[r2SCAN+rVV10] NiCu2Zn5 (space group P4/mmm): total magnetic moment = 0.00 μB per formula unit
[DFT-PBEsol] IrAlSi (space group F-43m): net moment per formula unit = 0.00 μB
[DFT (LDA)] CrHf2Mn3 (space group R-3m, rhombohedral): magnetic moment = 1.36 μB/formula unit
[DFT-r2SCAN] K2Li2Se4Ti (space group C222, orthorhombic): total magnetic moment = 0.00 μB per formula unit
[revPBE] F4HgMn (space group P-43m, cubic): total spin moment per formula unit = 0.00 μB
[AM05] BiMn (space group P63/mmc, hexagonal): total magnetic moment per formula unit = 3.40 μB
[DFT-r2SCAN] Al2Ca3Hf2O12Si (space group I41/acd, tetragonal): magnetic moment per formula unit = 0.00 μB
[r2SCAN+rVV10] KYGeS4 (space group P21): total spin moment = 0.00 μB per formula unit